DFT results

ErScS3 in Pnma, #62 / DFT-r2SCAN / unit cell volume 419.2 Å³ / number of atoms in the cell 20
SiC (carborundum) in Cm, #8 / GFN1-xTB (tight binding) (remark: doubtful: it relaxed to a cell whose proportions differ from the given one's by over 8%) / unit-cell volume (Z = 6) 134.6 Å³